Within r2SCAN, Mn6ScP4 in P-6m2 is found to have a shear modulus of elasticity of 91.5 GPa, a Young's modulus of 219 GPa, a negative ratio of transverse to axial strain of 0.19, a density of 5.79 g/cc, a bulk modulus of 119 GPa and a universal anisotropy index A^U of 0.07.
IrZr2Si2 in P4/mbm was studied in r2SCAN, where its shear modulus of elasticity equals 111 GPa, its Young's modulus equals 277 GPa, its negative ratio of transverse to axial strain equals 0.25, its density equals 8.61 g/cc, its bulk modulus equals 185 GPa and its universal anisotropy index A^U equals 0.24.
Within r2SCAN, MoNb2Ta in F-43m is found to have a shear modulus of elasticity of 38.0 GPa, a Young's modulus of 107 GPa, a negative ratio of transverse to axial strain of 0.41, a density of 11.1 g/cc, a bulk modulus of 206 GPa and a universal anisotropy index A^U of 1.7.
Co6ZrSi6 in P6/mmm was studied in r2SCAN, where its shear modulus of elasticity equals 144 GPa, its Young's modulus equals 355 GPa, its negative ratio of transverse to axial strain equals 0.23, its density equals 6.65 g/cc, its bulk modulus equals 217 GPa and its universal anisotropy index A^U equals 0.12.
Within r²SCAN+rVV10, NiPS4 in C2/m is found to have a shear modulus of elasticity of 28.4 GPa, a Young's modulus of 71.0 GPa, a negative ratio of transverse to axial strain of 0.25, a density of 3.47 g/cc, a bulk modulus of 30.7 GPa and a universal anisotropy index A^U of 8.8.
AuPt4 in R-3m was studied in r2SCAN, where its shear modulus of elasticity equals 43.6 GPa, its Young's modulus equals 123 GPa, its negative ratio of transverse to axial strain equals 0.42, its density equals 20.7 g/cc, its bulk modulus equals 243 GPa and its universal anisotropy index A^U equals 0.82.
HgMn2Ti3 in P4/mmm was studied in r2SCAN, where its shear modulus of elasticity equals 50 GPa and its Young's modulus equals 126 GPa.
Within r²SCAN+U, VP2O7 in P-1 is found to have a shear modulus of elasticity of 40.7 GPa, a Young's modulus of 93.5 GPa, a negative ratio of transverse to axial strain of 0.15, a density of 2.97 g/cc, a bulk modulus of 40.7 GPa and a universal anisotropy index A^U of 1.5.
Within r2SCAN, Al3Zn2Y3 in Cmcm is found to have a shear modulus of elasticity of 53.2 GPa, a Young's modulus of 129 GPa, a negative ratio of transverse to axial strain of 0.21, a density of 4.61 g/cc, a bulk modulus of 74.3 GPa and a universal anisotropy index A^U of 0.16.
MnTiN in P4/mmm was studied in PBEsol, where its shear modulus of elasticity equals 169 GPa and its Young's modulus equals 417 GPa.
In12MgLa4 in Im-3m was studied in r2SCAN, where its shear modulus of elasticity equals 23.8 GPa, its Young's modulus equals 62.2 GPa, its negative ratio of transverse to axial strain equals 0.31, its density equals 7.09 g/cc, its bulk modulus equals 54.6 GPa and its universal anisotropy index A^U equals 0.18.
Within r²SCAN+U, MoCeBO6 in P21/c is found to have a shear modulus of elasticity of 38.0 GPa, a Young's modulus of 100 GPa, a negative ratio of transverse to axial strain of 0.32, a density of 4.98 g/cc, a bulk modulus of 88.4 GPa and a universal anisotropy index A^U of 0.73.
Within r²SCAN+rVV10, Zr2Hf2KN5 in R-3m is found to have a shear modulus of elasticity of 108 GPa and a Young's modulus of 270 GPa.
dimorphite (As4S3) was studied in r²SCAN+rVV10, where its shear modulus of elasticity equals 6 GPa and its Young's modulus equals 15 GPa.
AlGa3Sc3 in C2/m was studied in r2SCAN, where its shear modulus of elasticity equals 54 GPa and its Young's modulus equals 135 GPa.
C15 Os2Th was studied in r2SCAN, where its shear modulus of elasticity equals 29 GPa and its Young's modulus equals 83 GPa.
Nb2InO6 in C2/m was studied in r2SCAN, where its shear modulus of elasticity equals 51 GPa and its Young's modulus equals 128 GPa.
Al4Cd2V8Ti2C5 in P-3m1 was studied in r2SCAN, where its shear modulus of elasticity equals 102 GPa and its Young's modulus equals 253 GPa.
Within r2SCAN, Co8TaZr3 in R3m is found to have a shear modulus of elasticity of 78 GPa and a Young's modulus of 204 GPa.
Within r2SCAN, Fe3Cu2Sr4O8Se2 in I4/mmm is found to have a shear modulus of elasticity of 48.4 GPa, a Young's modulus of 122 GPa, a negative ratio of transverse to axial strain of 0.26, a density of 5.62 g/cc, a bulk modulus of 82.0 GPa and a universal anisotropy index A^U of 0.66.
GaCo2Tb6 in Immm was studied in r2SCAN, where its shear modulus of elasticity equals 28.1 GPa, its Young's modulus equals 72.0 GPa, its negative ratio of transverse to axial strain equals 0.28, its density equals 8.65 g/cc, its bulk modulus equals 55.0 GPa and its universal anisotropy index A^U equals 0.03.
Ti4InSn in C2/m was studied in r2SCAN, where its shear modulus of elasticity equals 66.0 GPa, its Young's modulus equals 167 GPa, its negative ratio of transverse to axial strain equals 0.26, its density equals 6.43 g/cc, its bulk modulus equals 118 GPa and its universal anisotropy index A^U equals 1.3.
Within r²SCAN+rVV10, ZnErRbSe3 in Cmcm is found to have a shear modulus of elasticity of 19 GPa and a Young's modulus of 47 GPa.
Within r2SCAN, LaY2SnN in P4/mmm is found to have a shear modulus of elasticity of 50.8 GPa, a Young's modulus of 127 GPa, a negative ratio of transverse to axial strain of 0.25, a density of 6.29 g/cc, a bulk modulus of 85.7 GPa and a universal anisotropy index A^U of 0.25.